Calculated properties

intermetallic YNi<sub>4</sub>Cu<sub>8</sub> (space group I4/mmm, #139), (112)-oriented surface, without spin polarization by DFT-r2SCAN => surface energy 1.85 J/m^2
intermetallic HfTi<sub>4</sub>In (space group Cmmm, #65) by DFT-r2SCAN => interband part of Im ε(ω) at a photon energy of 0.5 eV 65, interband part of Im ε(ω) at a photon energy of 0.75 eV 44, interband part of Im ε(ω) at a photon energy of 1 eV 39, interband part of Im ε(ω) at a photon energy of 1.25 eV 39, interband part of Im ε(ω) at a photon energy of 1.5 eV 32, interband part of Im ε(ω) at a photon energy of 2 eV 26